[PBEsol] cubic GaCoMn2 [F-43m], +1.2% isotropic strain within the (001) plane (remark: doubtful; without LO-TO splitting): highest optical phonon frequency at Γ = 285 cm^-1
[r2SCAN] Y6PdSe3S2 [C2/m]: bulk elastic modulus = 81 GPa
[r2SCAN] ScMgSi [I4/mmm]: ω_p = 3.07 eV, root-mean-square Fermi velocity = 4.60 ×10⁵ m/s, λ × ρ_0 = 25.0 ×10⁻¹⁶ Ω m², smallest intraband plasma frequency = 1.82 eV, largest principal plasma frequency = 3.53 eV, resistivity–mean free path product along the best axis = 19.1 ×10⁻¹⁶ Ω m²
[r2SCAN] hexagonal ZnCuLa [P-62m]: formation energy from the elements = -0.3 eV atom⁻¹
[r2SCAN+U] rhombohedral MnBi2CaO6 [R3], for T = 300 K: median phonon MFP for thermal transport = 16 nm, median group velocity v_g of the heat carriers = 2.2 km/s, median relaxation time τ of the heat carriers = 5.9 ps
[r2SCAN with HSE06 band edges] brownmillerite GaScSr2O5, Sc vacancy (V_Sc): (-2/-3) defect level above the top of the valence band = 1.74 eV, (-2/-3) defect level below the bottom of the conduction band = 2.76 eV
[r2SCAN] orthorhombic Rh2Ca3As3 [Cmcm]: resistivity–mean free path product along the worst axis = 38.3 ×10⁻¹⁶ Ω m²
[r2SCAN+U] tetragonal TiTl2NaF6 [I4/mmm]: electron effective mass m* = 0.46 m₀
[HSE06] ordered Hf0.5Zr0.5O2 [Pc], Ti atom occupying a Hf lattice site adjacent to a Sr atom occupying a Hf lattice site (Ti_Hf–Sr_Hf), compositionally ordered alloy: metastable (-1/-2) defect level above the top of the valence band = 1.05 eV, metastable (-1/-2) defect level below the bottom of the conduction band = 4.53 eV
[r2SCAN+rVV10] IrSe2F [R3m], at 600 K: cubic force at classical thermal amplitudes (% of harmonic) = 21, four-phonon percentage of the total scattering rate of heat-carrying phonons = 34, coherence contribution to lattice thermal conductivity in percent = 3
[HSE06 + spin-orbit coupling] tetragonal ordered Sr0.5Ca0.5O [I41/amd], p-type transport: S at carrier concentration 1e+18 cm⁻³ and T = 300 K = 702 μV/K, S at carrier concentration 1e+19 cm⁻³ and T = 300 K = 504 μV/K, S at carrier concentration 1e+20 cm⁻³ and T = 300 K = 312 μV/K, S at carrier concentration 1e+21 cm⁻³ and T = 300 K = 155 μV/K
[mBEEF] monoclinic SnHgPb2TeSe3 [Pm], external pressure of 1.5 GPa: electronic DOS in a window of about ±0.2 eV centered on the Fermi energy = 0.142 states/eV per atom
[r2SCAN+rVV10 with HSE06 band edges] tetragonal GeO2(110) with a hexagonal Zr(0001) overlayer (remark: this method failed a lab check: a barrier's change between two metals on one substrate): n-SBH = -0.0630 eV, p-SBH = 3.81 eV
[HSE06] trigonal Al2Pt2LaCd [P-3m1]: average volume per atom = 20 A^3/atom
[r2SCAN] tetragonal Ga2FeTi2 [I41/amd]: principal component of the electric field gradient at the titanium site = 5.71 ×10²¹ V/m², quadrupole asymmetry parameter for titanium = 0.36, magnitude of C_Q(Ti) = 34.1 MHz, highest NQR transition frequency for Ti = 7.22 MHz, principal component of the electric field gradient at the iron site = 1.66 ×10²¹ V/m², quadrupole asymmetry parameter for iron = 0.00
[r2SCAN+rVV10] monoclinic NiSbSe4 [C2/m], external pressure of 2 GPa: lattice parameter a = 11.32 Å, b-axis lattice constant = 3.657 Å, lattice constant c = 6.309 Å, D_calc = 6.420 g/cm^3, mean nearest-neighbour distance = 2.465 Å, shortest Se–neighbor distance in the first coordination shell = 2.413 Å
[r2SCAN+U] BiMnO3 [C2/c]: average Bi Bader charge = 1.93 e, average Mn Bader charge = 1.82 e, average O Bader charge = -1.25 e
[r2SCAN] Cu2GeSe2S [Imm2], (101) surface (remark: on the Cu2Ge side of (101), C next to Cu, O to Ge): r2SCAN activation energy for CO2 dissociation from the gas phase = 1.52 eV, r²SCAN co-adsorption energy of adjacent CO2 fragments = 1.13 eV
[HSE06 + spin-orbit coupling] hexagonal WZnN2 [P63mc], conduction electrons: maximum power factor per unit relaxation time (PF/τ) at 300 K = 16 ×10¹⁰ W/(m K² s), maximum power factor per unit relaxation time (PF/τ) at 600 K = 49 ×10¹⁰ W/(m K² s), maximum power factor per unit relaxation time (PF/τ) at 900 K = 87 ×10¹⁰ W/(m K² s)
[r2SCAN] monoclinic ZnMgBa [P21/c]: reflectivity (450 nm) = 58 %, reflectivity (550 nm) = 59 %, reflectivity (633 nm) = 65 %, reflectivity (650 nm) = 66 %
[r2SCAN+U] triclinic Mn3TeO8 [P1]: free energy of adsorption ΔG_ads of OH = 1.73 eV, oxygen evolution overpotential η = 0.93 V, ΔG_O* − ΔG_OH* = 2.16 eV, absolute deviation of ΔG_O − ΔG_OH from 1.6 eV = 0.56 eV
[r2SCAN] Sc4Pt9Al24 [P-1]: Sc 3d contribution to N(E_F) in states per eV per Sc atom = 0.52, Pt 5d contribution to N(E_F) in states per eV per Pt atom = 0.092, Al 3p contribution to N(E_F) in states per eV per Al atom = 0.15
[WC] tetragonal SnCaS2 [P4/mmm] (remark: doubtful: the k-mesh, or the interpolation on it, may be too coarse): average volume per atom = 23 A^3/atom
[HSE06] monoclinic NbTe3O9 [Cc]: computed E_g (direct) = 1.43 eV, computed E_g (with SOC) = 1.43 eV